Calculated properties

* CsSc(SO4)2 (P-3m1): r²SCAN V<sub>zz</sub> at the Cs nucleus 3.49 ×10²¹ V/m², η<sub>Q</sub>(Cs) 0.00, magnitude of e²qQ/h at the Cs site 0.289 MHz, highest Cs NQR frequency 0.062 MHz, V<sub>zz</sub> at the Sc nucleus 0.49 ×10²¹ V/m², η<sub>Q</sub>(Sc) 0.00